We ran PBEsol+DMFT on ordered Mo0.25W0.75N (Amm2) and found that its largest lasting moment of a d shell in the paramagnet is 0.096 μB, its largest instantaneous moment of a d shell is 1.709 μB and its mass enhancement of the quasiparticles is 1.042.
When HgAgBr3 (Cmc2_1) is calculated with HSE, the calculated least direct gap is 1.96 eV and the calculated band gap with spin-orbit coupling is 1.95 eV.
We ran r²SCAN+rVV10 on epsilon-InSe (at 300 K) and found that its median free path (heat carriers) is 84 nm, its median speed (heat carriers) is 1.6 km/s and its median lifetime (heat carriers) is 44 ps.
When holes in UNa2Te2O10 (C2/m) is calculated with r²SCAN + spin-orbit coupling (remark: The holes are so heavy that they may hop rather than move in bands, which the calculation assumes), the highest power factor over relaxation time (300 K) is 9.2 ×10¹⁰ W/(m K² s), the highest power factor over relaxation time (600 K) is 12 ×10¹⁰ W/(m K² s) and the highest power factor over relaxation time (900 K) is 12 ×10¹⁰ W/(m K² s).
We ran r²SCAN+U on NiNa3K3F8 (R-3m) and found that its other spins edge below the valence band top is 0.08 eV and its other spins edge above the conduction band bottom is 0.01 eV.
When Cr3NiLi2O8 (R-3m) is calculated with HSE, the sizes of the largest moments within atomic spheres (Cr) is 1.81 μB and the sizes of the largest moments within atomic spheres (Ni) is 1.59 μB.
When Al2Ga2BAs5 (R3m) is calculated with r²SCAN+rVV10, the volume is 21 Å³/atom.
When Al3YSe6 (P2) is calculated with r²SCAN+rVV10, the density is 4.21 g/cm³, the energy above competing phases is 35 meV/atom and the cohesive energy is 4.44 eV/atom.
We ran PBEsol+DMFT on MnY3O (P4/mbm) and found that its calculated band gap is 0.0 eV.
When nickel substituting for vanadium (Ni_V) in Ag2VO6As (P-1) is calculated with r²SCAN with HSE06 band edges, the unpaired electrons (charge -2) is 1 and the unpaired electrons (charge -3) is 2.
We ran r²SCAN+rVV10 on PaTl6Cl12 (R-3) and found that its magnetisation is 0.019 T and its spin polarisation at Fermi level is -72 %.
We ran r²SCAN on AlMgSc (P6_3/mmc) and found that its quadrupole coupling size (Mg) is 6.67 MHz, its highest NQR line (Mg) is 2.00 MHz, its field gradient Vzz (Al) is 1.73 ×10²¹ V/m², its field gradient's asymmetry (Al) is 0.00, its quadrupole coupling size (Al) is 6.13 MHz and its highest NQR line (Al) is 1.84 MHz.